Calculated properties

| Formula | Space group | System | Functional | Remark | Result |
|---|---|---|---|---|---|
| Ca₃Pd₆PtB₂ | R3̄m | - | r2SCAN | - | resistivity–mean free path product along the worst axis 48.4 ×10⁻¹⁶ Ω m² |
| HoBi₂O₄Br | P4/mmm | - | r2SCAN shifted to the HSE06 gap | - | refractive index for 589 nm light polarised normal to the c axis 2.39; refractive index along the c axis at 589 nm 2.30 |
| BaGa₂SiO₆ | C2/c | at 300 K | r2SCAN | - | ρc_v 2.05 MJ/(m³ K); force from third-order IFCs as % of that from second-order IFCs at classical thermal displacements 15 |
| CaGaB₃O₇ | Cmme | - | r2SCAN | - | m*_DOS (electrons) 0.64 m₀; electron effective density of states (Nc) at 300 K 1.3e+19 cm^-3; E_CB2 − E_CB1 0.84 eV; m_h 1.5 m₀; DOS effective mass m*_DOS (holes) 1.8 m₀; 300 K effective density of valence-band states N_V 5.8e+19 cm^-3 |
| hexagonal BN | - | fluorine interstitial | HSE06 | further charges may be stable | zero-phonon line for electron capture in charge state 0 4.62 eV; relaxation energy E_rel (electron capture, initial charge 0) 0.94 eV; classical barrier for nonradiative electron capture in the 0 charge state 3.61 eV; peak emission energy E_em for electron capture at charge 0 (if radiative) 3.68 eV; photoluminescence linewidth at 300 K for recombination of a conduction-band electron with the defect in charge state 0 0.79 eV |
| Cu2MgIn2S5 | Cm | - | ensemble Monte Carlo (on r2SCAN's valleys corrected by HSE06) | - | electron ⟨v⟩ over the first 50 nm travelled at F = 100 kV/cm 2.62 10⁷ cm/s; v_drift (electrons, F = 100 kV/cm) 1.18 10⁷ cm/s |
| Ba₂CaWN₄ | Fddd | at 300 K | r2SCAN | - | force from third-order IFCs as % of that from second-order IFCs at classical thermal displacements 14; percentage contribution of tunneling to thermal conductivity 52 |
| Li₂HgNiF₆ | P2₁/c | - | r2SCAN+U | - | hull distance 53 meV atom⁻¹; crystal density 5.67 g/cm³; E_form (SOC) -2.395 eV per atom |
| quartz-type GaPO₄ | - | fluorine-for-oxygen substitution, site 6c at 0.13 0.73 0.8 | HSE06 | - | E(+/-) - E_VBM 4.66 eV; E_CBM - E(+/-) 2.02 eV |
| CaCu₄P₂ | P4₂/mnm | - | HSE06 | - | calculated E_g 0.0 eV |
| V₄RuIr₃ | Pmc2₁ | - | r2SCAN | - | V–V nearest-neighbor distance 2.46 angstrom; closest V–Ir contact distance 2.61 angstrom; closest V–Ru contact distance 2.62 angstrom |
| Sr₂CdO₃ | Immm | - | PBEsol | - | cell volume per atom 15 Å3/atom |
| ZrZn₂Ge₂ | Cmcm | - | r2SCAN | - | unscreened Drude plasma energy 3.71 eV; minimum unscreened ħω_p over polarizations 2.76 eV; lowest volume plasmon energy E_p 16.86 eV; solar absorptance of an opaque sample 39 %; T_lum (film thickness 10 nm) 13 %; spectral extent of optical hyperbolicity 0.00 eV |
| Sn2Te5 | R-3m | - | r2SCAN | - | K_0 46 GPa |
| Sr₃PtAl₃Sn₂ | P6̄2m | - | PBEsol | - | formation enthalpy -0.6 eV per atom |
| KSrMn₂Br₈ | P3̄ | - | r2SCAN+U+rVV10 | - | μ_Mn 4.27 μ_B |
| Ti₃AlC (100) (Pm3̄m) on a CdSe (110) (F4̄3m) substrate | - | - | r2SCAN+rVV10 | - | shortest film–substrate distance 2.35 angstrom; interfacial dipole shift 0.08 eV |
| Sc₂TiInN | P4/mmm | - | r2SCAN | - | unscreened Drude plasma energy 2.71 eV; minimum unscreened ħω_p over polarizations 2.49 eV; lowest volume plasmon energy E_p 8.67 eV; solar absorptance of an opaque sample 52 %; T_lum (film thickness 10 nm) 20 %; spectral extent of optical hyperbolicity 0.00 eV |
| HfSe₃ | P2₁/m | nickel-for-selenium substitution (site 1 of 3), 1 in 24 | HSE06 | doubtful: it includes the strain energy of another functional's geometry | substitution energy 0.8 eV |
| C₁₄H₃₀CuN₈O₂S₂ | P1̄ | - | r2SCAN+rVV10 | - | hull distance 180 meV atom⁻¹; cohesive energy 4.25 eV per atom; crystal density 1.59 g/cm³ |
| Fr₂BiCuCl₆ | Fm3̄m | - | r2SCAN+rVV10 | - | 6s-projected electron count per Bi site in the occupied bands 2.0; occupied Bi 6s band centre relative to the VBM -10.79 eV; 6p-projected electron count per Bi site in the occupied bands 1.9; 3d-projected electron count per Cu site in the occupied bands 9.8; occupied Cu 3d band centre relative to the VBM -0.99 eV; 3p-projected electron count per Cl site in the occupied bands 5.6 |
| Zr2Pd9Ge | P4/mmm | - | r2SCAN | - | DOS(E_F) 0.20 per eV per atom |
| Li2C2O4 | P21/c | electrons | HSE06 with spin–orbit coupling | - | Seebeck coefficient at 900 K and a carrier concentration of 1e+18 cm⁻³ -806 μV K⁻¹; Seebeck coefficient at 900 K and a carrier concentration of 1e+19 cm⁻³ -608 μV K⁻¹; Seebeck coefficient at 900 K and a carrier concentration of 1e+20 cm⁻³ -410 μV K⁻¹; Seebeck coefficient at 900 K and a carrier concentration of 1e+21 cm⁻³ -213 μV K⁻¹ |
| La₂PtCu₄Ge₃ | P4̄m2 | - | r2SCAN | - | cell volume per atom 18 Å3/atom |
| pyrochlore Cd₂Os₂O₇ | - | - | r2SCAN | - | formation enthalpy -1.2 eV per atom |
| CdC₄N₂H₄Cl₂ | C2/m | nitrogen-site vacancy, in equilibrium with the phases into which the crystal would decompose | r2SCAN+rVV10 with HSE06 band edges | - | formation energy for E_F in the middle of the band gap 1.66 eV |
| C₁₅H₁₄O₆ | P2₁ | - | r2SCAN+rVV10 | - | mean atoms-in-molecules (AIM) basin volume for C 8.1 Å^3; mean atoms-in-molecules (AIM) basin volume for H 6.1 Å^3; mean atoms-in-molecules (AIM) basin volume for O 16.2 Å^3 |
| Ga₅AlP₂Sb₄ | C2 | -0.8% biaxial strain in the (001) plane | r2SCAN | - | first-shell P bond distance (max.) 2.403 angstrom; lattice strain Δd/d_0 of the (001) planes 0.665 % |
| CH₇CuN₉ | C2/c | - | r2SCAN+rVV10 | - | closest N–H contact distance 1.02 angstrom; closest C–H contact distance 1.08 angstrom; N–N nearest-neighbor distance 1.18 angstrom; closest C–N contact distance 1.33 angstrom; closest Cu–N contact distance 2.00 angstrom |
| chalcopyrite CuInS2 | I-42d | at 1.5 GPa | r2SCAN | - | frequency of the lowest Γ-point optical mode (negative values denote imaginary frequencies) 70.79 cm-1 |
| Sc₄Mg₅ | I4/mmm | - | r2SCAN | - | Sc 3d contribution to N(E_F) in states per eV per Sc atom 0.97 |
| Zr₇SiO₁₆ | P1 | - | r2SCAN | - | formation enthalpy -3.6 eV per atom |